optB86b-vdW gives Rb2PoI6 (space group I4/m) a unit-cell volume of 782.9 Å³ and a number of formula units Z of 2.
PET-OMat-S (machine-learned potential) predicts that Ti2WNi (space group P4/mmm) has a volume of the conventional unit cell (Z = 1) of 59.50 Å³ and a volume per atom of 14.87 Å³.
HSE06 gives Fr2TlGaCl6 (space group Fm-3m) a unit cell volume (Z = 4) of 1317 Å³ and a volume per atom of 32.93 Å³.
PBEsol predicts that LiYS₂ (space group I4₁/amd) has a conventional cell volume of 317.5 Å³ and a number of formula units Z of 4.
HSE06 predicts that VP₂ (space group C2/m) has a cell volume of 158.7 Å³ and a number of atoms in the cell of 12.
PBEsol gives Be₂Zn₄TeS₂Se₃ (space group Cm) a volume of the unit cell (24 atoms) of 486.9 Å³.
r2SCAN predicts that Sc₄W₂Ga₃C₃ (space group C2/c) has a volume of the conventional unit cell (Z = 4) of 727.7 Å³ and a volume per atom of 15.16 Å³.
Stillinger-Weber (force field) gives Hg₃SeTe₂ (space group P3m1) a volume of the unit cell (6 atoms) of 190.6 Å³.